Computed values

Compound  Symmetry  Case  Theory  Remark  Result
KCoO<sub>2</sub>  P4/nmm  -2% biaxial strain in the (001) plane  r²SCAN  not the ground state  maximum site-projected spin moment 2.811 μ_B; strain energy 7.031 meV per atom; direction-averaged in-plane stress σ<sub>ip</sub> (positive for tension) -3.978 GPa
Gd<sub>2</sub>CN<sub>2</sub>O<sub>2</sub>  P-3m1  +1.5% biaxial strain in the (0001) plane  DD-RSH-CAM  -  maximum site-projected spin moment 6.985 μ_B
Ca<sub>2</sub>MnBr<sub>6</sub>  R-3  -  SCAN  -  maximum site-projected spin moment 4.421 μ_B
manganese(II) niobate (MnNb<sub>2</sub>O<sub>6</sub>)  C2/m  -  RS-DDH  -  maximum site-projected spin moment 4.399 μ_B
AgCr4MnSe8  F-43m  -2.4% biaxial strain in the (001) plane  HSE06  -  maximum site-projected spin moment 4.349 μ_B
BaMnCO<sub>3</sub>F<sub>2</sub>  P6<sub>3</sub>/m  -  LDA+U  -  maximum site-projected spin moment 4.621 μ_B
FeCoCl<sub>3</sub>I  P1  on the lattice of CuCoCl3I  PBEsol  -  maximum site-projected spin moment 3.382 μ_B
FeB-type manganese monoboride  -  spins up-up-down-down  SOGGA  -  maximum site-projected spin moment 1.456 μ_B
PdRuF6  R-3  Os substituting for Ru, 1 in 4  LDA  -  maximum site-projected spin moment 1.205 μ_B
IrCo<sub>5</sub>Ni  I4mm  (100) surface plane, 3.8 Å film  HSE06  -  maximum site-projected spin moment 2.233 μ_B
CuC2N2O2  P-1  -  HSE06+D3(BJ)  not the ground state  maximum site-projected spin moment 0.771 μ_B
Mn<sub>3</sub>Cu<sub>3</sub>Se<sub>8</sub>  R-3m  spins up-up-down  r²SCAN  -  maximum site-projected spin moment 3.522 μ_B